## ThSe2Cl2 (space group C2/m, #12)
MACE-MPA-0+D3(BJ) (machine-learned potential) results
modulus of rigidity (Hill average): 12.05 GPa
E_VRH: 30.70 GPa
Voigt-Reuss-Hill Poisson ratio ν_VRH: 0.273

## Rb4CaCe3S8 (space group R-3m)
r2SCAN+rVV10 results
μ_0M: 0.051 T
spin polarisation at the Fermi level: 100 %

## InSiS3 (space group C2/m, #12)
r2SCAN+SOC results
intrinsic Seebeck coefficient along the direction of highest electrical conductivity at 900 K: -696 uV/K
undoped Seebeck coefficient along the second-best conducting direction at 900 K: -834 uV/K

## La2AlSi (space group Amm2, #38)
DFT-r2SCAN results
a-axis length: 4.137 Å
unit-cell edge length b: 4.607 Å
c: 11.61 Å

## RbGeBr2Cl (space group P4/mmm)
r2SCAN+rVV10 results
in-plane (ab) electron effective mass: 0.14 m_0
electron effective mass along c: 0.95 m_0

## NbWRu6Si4 (space group I4/mmm), at 6 GPa
rev-vdW-DF2 results
average volume per atom: 13.1 Å^3/atom

## SrLa2Pt (space group R-3m, #166)
DFT-r2SCAN results
ω_p: 2.38 eV
rms electron group velocity at E_F: 2.82 ×10⁵ m/s
figure of merit ρ_0λ: 26.6 ×10⁻¹⁶ Ω m²
minimum plasma energy ħω_p: 2.31 eV
ħω_p (max): 2.52 eV
best-axis ρλ: 23.6 ×10⁻¹⁶ Ω m²

## K2TlBi3 (space group P-3m1)
r2SCAN+rVV10 results
average volume per atom: 38.6 Å^3/atom

## MgCd3Te4 (space group Amm2, #38)
r2SCAN+SOC results
Seebeck coefficient at zero doping and 900 K with 1/τ(E) ∝ DOS(E): -739 uV/K

## CsRbTeSe (space group P3m1, #156)
r2SCAN+rVV10 results
remark: without LO-TO splitting
highest optical phonon frequency at Γ: 214 cm-1

## BiNi2SnO6 (space group R3), (01-12) surface, ending in O over O and 2 Ni
DFT-r2SCAN results
E_vac − E_F: 5.92 eV

## AuTaS2 (space group P-6m2)
DFT-r2SCAN results
remark: without LO-TO splitting
highest optical phonon frequency at Γ: 460 cm-1